Co2HfSi2 (space group I4/mmm, No. 139), neutral Hf vacancy, Hf-rich
functional: r2SCAN
defect formation energy without geometry optimisation: 4.15 eV
change in total magnetic moment: 0.0 μB

ZnAu10Mg6 (space group P-31m, No. 162)
functional: r2SCAN
C_abs/V of a small sphere in water (400–700 nm): 15 μm²/μm³
C_abs/V of a small sphere in water (700–1350 nm): 1.9 μm²/μm³

GaPtTiLi (space group P-43m, No. 215)
functional: TM
heat of formation: -0.55 eV/atom

Li8P2S (space group Immm, No. 71)
functional: r²SCAN shifted to the HSE06 gap
static refractive index n(0): 2.40
high-frequency dielectric constant: 5.77
refractive index at a wavelength of 589 nm: 2.57
long-wavelength refractive-index anisotropy: 0.058
refractive-index anisotropy at 589 nm: 0.086
direct absorption edge (α = 1 μm⁻¹): 2.85 eV

Y3NiIn2Al3 (space group P-62m)
functional: MACE-MPA-0 (machine-learned potential)
heat of formation: -0.52 eV/atom

PtS (space group P4_2/m, No. 84), 300 K
functional: r2SCAN
force from third-order IFCs as % of that from second-order IFCs at classical thermal displacements: 12
four-phonon share of heat-carrying phonon scattering in per cent: 17
coherence contribution to lattice thermal conductivity in percent: 0.00

LaOF(100)/NiAl(110) interface
functional: r²SCAN+rVV10
remark: this method missed its lab check
out-of-plane static ε_r of the film: 15.0

orthorhombic ZnGeN2 (space group Pna2_1, No. 33)
functional: HSE06
computed E_g: 3.28 eV
measured: band gap = 3.4 eV (photoluminescence)

ZrTe5 (space group Cmcm, No. 63), conduction-band electrons
functional: r²SCAN with spin–orbit coupling
remark: The undoped crystal's own electrons and holes change the coefficient by 10 μV/K or more up to 10¹⁹ per cm³ at 300 K, up to 10²⁰ at 600 K and up to 10²⁰ at 900 K, and the second set's often at heavier doping and lower temperature too. Those values hang on the gap, and on giving electrons and holes the same relaxation time. r2SCAN usually makes a gap too narrow. HSE06 gives these bands a gap of 0.07 eV
absolute Seebeck coefficient S(T = 300 K) at doping level N = 1e+18 cm⁻³: -89 uV/K
absolute Seebeck coefficient S(T = 300 K) at doping level N = 1e+19 cm⁻³: -202 uV/K
absolute Seebeck coefficient S(T = 300 K) at doping level N = 1e+20 cm⁻³: -154 uV/K
absolute Seebeck coefficient S(T = 300 K) at doping level N = 1e+21 cm⁻³: -55 uV/K

PuZnSrO5 (space group C2/c, No. 15)
functional: r²SCAN+U
convex hull distance ΔE_hull: 82 meV atom⁻¹
mass per unit volume: 6.49 g/cm3

CdYCsBr6 (space group P312, No. 149), neutral interstitial Br, 27 atoms/cell
functional: LDA
computed largest energy gap near the Fermi level: 2.197 eV
computed energy separation between the highest filled and lowest empty states: 0.427 eV

amorphous zinc aluminum silicon oxide (Zn0.37Al0.36Si0.27O1.45)
functional: r²SCAN with HSE06's shift
remark: a learned potential made the glass
refractive index (633 nm): 1.687

ordered Ga0.5Al0.5BN2 (space group Cm, No. 8), -1.6% (100) biaxial strain
functional: TPSSh
computed minimum vertical band gap: 4.891 eV

BiMgLi (space group P6_3mc, No. 186)
functional: LDA
heat of formation: -0.42 eV/atom

ZnFe4Y (space group F-43m, No. 216)
functional: r2SCAN
Y 4d partial density of states at the Fermi level per eV per Y atom: 0.46
Fe 3d partial density of states at the Fermi level per eV per Fe atom: 0.45
Zn 3d partial density of states at the Fermi level per eV per Zn atom: 0.010

Zn8Ru3La3 (space group Immm, No. 71)
functional: r2SCAN
imaginary part of the interband dielectric function at 0.5 eV: 89
imaginary part of the interband dielectric function at 0.75 eV: 64
imaginary part of the interband dielectric function at 1 eV: 41
imaginary part of the interband dielectric function at 1.25 eV: 34
imaginary part of the interband dielectric function at 1.5 eV: 29
imaginary part of the interband dielectric function at 2 eV: 19